| Crystal | Space group | Theory | Result |
|---|---|---|---|
| S3Zn2 | Pna21 | r2SCAN+rVV10 | volume of the unit cell (Z = 4) 394.4 Å³ |
| HgTe3Zn2 | I212121 | OFR2 | volume of the unit cell (24 atoms) 648.9 Å³ |
| FePRu | P-62m | r2SCAN meta-GGA | volume of the unit cell 105.8 Å³; number of formula units Z 3 |
| F12Fr2Ga3Na | R-3m | r2SCAN meta-GGA | volume of the unit cell (hexagonal axes) 860.2 Å³; number of atoms in the cell 54 |
| Ni2V | I4/mmm | r2SCAN meta-GGA | volume of the unit cell 67.71 Å³; number of atoms in the cell 6; volume per atom 11.29 Å³ |
| C48Cr47Mn | P-62m | r2SCAN meta-GGA | volume of the unit cell 784.3 Å³; number of formula units Z 1 |
| Ir2Ni8Rh | C2/m | r2SCAN meta-GGA | volume of the unit cell 257.2 Å³; number of formula units Z 2; volume per atom 11.69 Å³ |
| Rb2MoCl4Br2 | I4/mmm | DFT-LDA | volume of the unit cell (Z = 2) 467.7 Å³; volume per atom 25.98 Å³ |
| CrB-type GeY | - | r2SCAN meta-GGA | volume of the unit cell 181.8 Å³; number of formula units Z 4 |
| Bi2InNaO6 | R3 | r2SCAN meta-GGA | volume of the unit cell (hexagonal axes, 30 atoms) 418.8 Å³ |
| AlB2-type B2Mo | - | MS-PBEl | volume of the unit cell (Z = 1) 26.30 Å³ |
| CuPt-ordered In0.5Ga0.5Sb | - | RPBE+D3 | volume of the unit cell (hexagonal axes, 12 atoms) 393.3 Å³ |